DFT results

With rev-vdW-DF2, we obtain for trigonal Pt2Se10Sn2Ti (P3m1, no. 156) a conventional cell volume of 346.5 Å³, a number of atoms in the cell of 15 and a volume per atom of 23.10 Å³.